TiCu2Al (No. 216) by SevenNet-0 (machine-learned potential) → cell volume 220.4 Å³, number of formula units Z 4
Li6Sb4S9 (C2/m) by r²SCAN → cell volume (Z = 2) 839.8 Å³
GeSnO4 (No. 11) by MACE-MPA-0 (machine-learned potential) (remark: doubtful) → cell volume (12 atoms) 151.2 Å³, volume per atom 12.60 Å³
delafossite ScCuO2 (No. 166) by GGA-PBEsol → cell volume (hexagonal axes, Z = 3) 151.3 Å³
zinc-blende AlP (F-43m) by r²SCAN → cell volume 164.6 Å³, number of formula units Z 4, volume per atom 20.58 Å³
PbO2 (No. 141) by PET-MAD-S 1.6 (machine-learned potential) → cell volume 193.2 Å³, number of formula units Z 4, volume per atom 16.10 Å³
breithauptite (NiSb) (No. 194) by GGA-PBE → cell volume (Z = 2) 70.17 Å³, volume per atom 17.54 Å³
Hf2Zr4Si3 (No. 38) by r2SCAN+SOC → cell volume 350.5 Å³, number of formula units Z 2
SnWO5 (Pm) by r²SCAN → cell volume 95.14 Å³, number of formula units Z 1, volume per atom 13.59 Å³
ZrTiO4 (No. 119) by GGA-PBEsol → cell volume (12 atoms) 153.0 Å³
KCo2P2 (No. 139) by GGA-PBEsol → cell volume 170.6 Å³, number of formula units Z 2
Pd4SiGe3 (No. 6) by GGA-PBE → cell volume (8 atoms) 129.7 Å³
C9H4Cl6O4 (No. 4) by r2SCAN+rVV10 → cell volume 665.6 Å³, number of formula units Z 2, volume per atom 14.47 Å³
SnGe5N8 (No. 216) by GGA-PBE → cell volume 606.8 Å³, number of formula units Z 4
ottemannite Sn2S3 by HSE06+D3 → cell volume 446.0 Å³, number of formula units Z 4
KNiGaF6 (No. 149) by GGA-PBEsol → cell volume (Z = 1) 134.8 Å³
BaRuAl3 (No. 221) by r²SCAN → cell volume 112.3 Å³, number of atoms in the cell 5
CTe2 (Pbcn) by PET-OMAD-S+D3(BJ) (machine-learned potential) → cell volume 296.9 Å³, number of atoms in the cell 12
Co3Ge (Pm-3m) by GGA-PBEsol → cell volume (4 atoms) 43.37 Å³, volume per atom 10.84 Å³
B2 IrAl by r²SCAN → cell volume 26.81 Å³, number of atoms in the cell 2, volume per atom 13.41 Å³
InGaB2P4 (Amm2) by HSE → cell volume 267.6 Å³, number of atoms in the cell 16
SrMnSn (No. 129) by GAM → cell volume (6 atoms) 178.5 Å³, volume per atom 29.75 Å³
Li2NiW2O8 (No. 2) by r2SCAN+U → cell volume 134.0 Å³, number of atoms in the cell 13
Co2SiGe (No. 4) by vdW-DF-cx → cell volume 91.76 Å³, number of formula units Z 2, volume per atom 11.47 Å³
NbP2 (No. 12) by PET-MAD-S 1.6+D3(BJ) (machine-learned potential) → cell volume 189.3 Å³, number of formula units Z 4
LuIr3B2 (No. 191) by GGA-PBE → cell volume 80.28 Å³, number of atoms in the cell 6
Pd2CoAu (No. 123) by r²SCAN → cell volume 59.03 Å³, number of atoms in the cell 4
In2Al4As5Bi (P3m1) by OFR2 → cell volume 309.3 Å³, number of formula units Z 1, volume per atom 25.78 Å³
GaAl3P3Sb (No. 8) by r²SCAN → cell volume (16 atoms) 360.3 Å³
Sc3As2S (No. 71) by r²SCAN → cell volume (12 atoms) 235.1 Å³
NdCo9Si2 (I41/amd) by GGA-PBE → cell volume 594.2 Å³, number of formula units Z 4
Si5C (P-6m2) by r²SCAN → cell volume (Z = 2) 200.4 Å³